{"formula": "Cr3Si", "sg": "Fm-3m", "xc": "r2SCAN meta-GGA", "remark": "doubtful", "unit-cell edge length a [Å]": 5.778, "calculated density [g cm⁻³]": 6.340, "⟨d_NN⟩ [Å]": 2.502, "minimum distance from Si to its nearest neighbors [Å]": 2.502, "distance from Si to its farthest first-shell neighbor [Å]": 2.502, "measured": "Cr3Si (A15, Pm-3n): density = 6.52 g/cm³ (pycnometric)"}
{"formula": "SrFe4As12", "sg": "Im-3", "xc": "r2SCAN meta-GGA", "D(E_F) [per eV per atom]": 0.096}
{"formula": "Na2LiIrO4", "sg": "P2/m", "case": "T = 600 K", "xc": "r2SCAN meta-GGA", "median group velocity v_g of the heat carriers in the most thermally resistive direction [km s⁻¹]": 1.9, "median heat-carrier lifetime in the least thermally conductive direction [ps]": 3.2}
{"formula": "YScGa4", "sg": "Immm", "xc": "r2SCAN meta-GGA", "mean atoms-in-molecules (AIM) charge on Y [e]": 1.63, "mean atoms-in-molecules (AIM) charge on Sc [e]": 1.54, "mean atoms-in-molecules (AIM) charge on Ga [e]": -0.79}
{"formula": "La2ThS5", "sg": "Pnma", "xc": "r2SCAN meta-GGA", "single-crystal elastic constant C11 [GPa]": 101, "single-crystal elastic constant C12 [GPa]": 52.3, "single-crystal elastic constant C13 [GPa]": 40.4, "single-crystal elastic constant C22 [GPa]": 146, "single-crystal elastic constant C23 [GPa]": 52.5, "single-crystal elastic constant C33 [GPa]": 119}
{"formula": "C10H6CrO5", "sg": "P-1", "xc": "r2SCAN+rVV10", "single-crystal elastic constant C24 [GPa]": -1.8, "single-crystal elastic constant C25 [GPa]": 2.2, "single-crystal elastic constant C26 [GPa]": 2.3, "single-crystal elastic constant C34 [GPa]": -2.1, "single-crystal elastic constant C35 [GPa]": -1.1, "single-crystal elastic constant C36 [GPa]": -0.9}
{"formula": "Na2SrSnS4", "sg": "R3c", "xc": "HSE06 hybrid DFT", "calculated lowest direct bandgap [eV]": 3.37, "calculated band gap including spin-orbit coupling [eV]": 3.34, "calculated direct band gap with SOC [eV]": 3.34, "measured": "band gap = 3.12 eV (trigonal)"}
{"formula": "C14H14N8NiO2", "sg": "P21/c", "xc": "r2SCAN+rVV10", "formation enthalpy [eV atom⁻¹]": -0.04}
{"formula": "EuNi2Si2N", "sg": "I4/mmm", "xc": "r2SCAN meta-GGA", "shortest Si–N bond length [Å]": 1.73, "shortest Ni–Si bond length [Å]": 2.26, "shortest Eu–N bond length [Å]": 2.66}
{"formula": "Hf2NbPd9", "sg": "P4/mmm", "case": "Ti substituting for Hf, 1 in 4", "xc": "DFT (PBEsol)", "electronic DOS in a window of about ±0.4 eV centered on the Fermi energy [states/eV per atom]": 0.772, "spin polarisation of the electronic states near the Fermi level [%]": 19.44, "cell spin magnetic moment [μ_B]": 1.685, "maximum site-projected spin moment [μ_B]": 0.505}
{"formula": "Ti3Zn", "sg": "I4/mmm", "xc": "r2SCAN meta-GGA", "per-atom electron population of the occupied Ti(3d) states": 3.1, "centre of gravity of the occupied Ti 3d states with respect to the Fermi energy [eV]": -1.05, "per-atom electron population of the occupied Zn(3d) states": 9.9, "centre of gravity of the occupied Zn 3d states with respect to the Fermi energy [eV]": -6.92}
{"formula": "SiC(110) (F-43m) on top of CdZnTe2(112) (P-4m2) [zincblende (110)]", "xc": "r2SCAN+rVV10", "work of separation [J/m^2]": 1.19, "shortest distance across the interface [Å]": 2.04, "dipole-induced potential shift at the interface [eV]": 0.45}
{"formula": "Ca2Pd2ZnAl", "sg": "Ibam", "xc": "r2SCAN meta-GGA", "Pd quadrupolar coupling constant C_Q (absolute value) [MHz]": 11.3, "highest Pd NQR frequency [MHz]": 3.10, "EFG V_zz (Zn) [×10²¹ V/m²]": 1.38, "zinc electric field gradient (EFG) asymmetry parameter": 0.21, "Zn quadrupolar coupling constant C_Q (absolute value) [MHz]": 4.07, "highest Zn NQR frequency [MHz]": 1.21}
{"formula": "TaWMo4", "sg": "Cmmm", "case": "(100) slab, film thickness 4.5 Å", "xc": "r2SCAN meta-GGA", "⟨d_NN⟩ [Å]": 2.578, "height difference between the highest and lowest nuclei in the film [Å]": 2.340, "shortest nearest-neighbor distance [Å]": 2.556}
{"formula": "CsHO", "sg": "Cmc21", "xc": "DFT-LDA", "softest optical mode frequency at q = 0 (negative if unstable) [cm^-1]": 76.68}
{"formula": "Ag3SbO4", "sg": "P4122", "case": "(100) slab, top layer Ag, then 2 O and, on the other side, top layer Ag, then Ag and Sb", "xc": "r2SCAN meta-GGA", "average surface energy [J/m^2]": 0.87, "mean direction-averaged surface stress (tensile positive) [N/m]": 1.1}